Computed values

With PET-OMat-S (machine-learned potential), we obtain for BaCd5 (P6/mmm) a conventional cell volume (6 atoms) of 163.8 Å³ and a volume per atom of 27.31 Å³.

Calculations on Mg5Sc3 (Cmmm) with PET-OMAD-S (machine-learned potential) yield a conventional cell volume (Z = 2) of 360.0 Å³ and a volume per atom of 22.50 Å³.

Calculations on Mg4ZrN4 (P-1) with r2SCAN yield a conventional cell volume (Z = 2) of 230.2 Å³.

With r2SCAN+rVV10, we obtain for BeNa2S4Sn (I-42m) a conventional cell volume of 314.4 Å³ and a number of atoms in the cell of 16.

With r2SCAN+D3(BJ), we obtain for AsFS3Se2 (P1) a conventional cell volume (Z = 1) of 171.9 Å³.

With r2SCAN, we obtain for CuN3W2 (P-6m2) a conventional cell volume (6 atoms) of 64.62 Å³ and a volume per atom of 10.77 Å³.

With r2SCAN, we obtain for Ge2LaRh3 (Imma) a conventional cell volume (24 atoms) of 417.6 Å³.

With PBE, we obtain for Co3LiNa2O6 (C2/m) a conventional cell volume of 221.8 Å³ and a number of formula units Z of 2.